{"formula": "RbIF6", "sg": "R-3m", "xc": "r2SCAN meta-GGA", "remark": "doubtful: two programs disagree under PBEsol", "volume [Å³ per atom]": 17.6}
{"formula": "InAl7N2P6", "sg": "Pmm2", "case": "+1.2% uniaxial strain along [010]", "xc": "r2SCAN meta-GGA", "volume [Å³ per atom]": 18.2}